When monoclinic Li<sub>2</sub>CO<sub>3</sub> is calculated with optB86b-vdW, the conventional cell volume is 234.0 Å³ and the number of formula units Z is 4.
When LaHfNi in P4/nmm is calculated with r²SCAN, the conventional cell volume (6 atoms) is 136.6 Å³.
We ran LDA on InAlPSb in Pm and found that its volume of the unit cell is 211.8 Å³ and its number of atoms in the cell is 8.
When La<sub>3</sub>Al<sub>2</sub> in Immm is calculated with r²SCAN, the conventional cell volume (10 atoms) is 292.6 Å³.
When Zn8Si in I4/mmm is calculated with r²SCAN, the unit-cell volume is 260.5 Å³ and the number of formula units Z is 2.
When CoPd<sub>3</sub> in I4/mmm is calculated with PBEsol, the unit cell volume (8 atoms) is 109.7 Å³ and the volume per atom is 13.71 Å³.
We ran r2SCAN+D3(BJ) on Mo3S4Se2 in P3m1 and found that its unit cell volume (9 atoms) is 173.2 Å³ and its volume per atom is 19.25 Å³.
When Nb<sub>2</sub>Pd<sub>3</sub> in Immm is calculated with PBEsol, the volume of the unit cell is 155.2 Å³, the number of atoms in the cell is 10 and the volume per atom is 15.52 Å³.
When Zn<sub>6</sub>TeS<sub>5</sub> in P31m is calculated with PET-OMAD-S (machine-learned potential), the unit cell volume is 246.0 Å³ and the number of formula units Z is 1.
When vacancy-ordered double perovskite Cs2TeBr6 in Fm-3m is calculated with r2SCAN+rVV10, the conventional cell volume is 1283 Å³ and the number of formula units Z is 4.
When α-cristobalite SiO2 in P43212 is calculated with PBEsol, the unit-cell volume (Z = 4) is 179.2 Å³ and the volume per atom is 14.93 Å³.
When AgAuIn<sub>4</sub> in I422 is calculated with PET-OMat-S (machine-learned potential), the unit cell volume (12 atoms) is 280.8 Å³ and the volume per atom is 23.40 Å³.
When Si3CGe2 in I-4m2 is calculated with PET-OMAD-S (machine-learned potential), the volume of the conventional unit cell (12 atoms) is 203.1 Å³ and the volume per atom is 16.93 Å³.
We ran r²SCAN on Cu<sub>2</sub>ZnO<sub>4</sub> in P2/c and found that its cell volume V is 154.7 Å³ and its number of atoms in the cell is 14.
We ran PET-OMAD-S (machine-learned potential) on In2Ga2N3As in R3m and found that its volume of the conventional unit cell (hexagonal axes) is 383.8 Å³ and its number of formula units Z is 3.
We ran r²SCAN on ordered Hf<sub>0.5</sub>Zr<sub>0.5</sub>O<sub>2</sub> in Cmmm and found that its unit cell volume is 152.4 Å³ and its number of atoms in the cell is 12.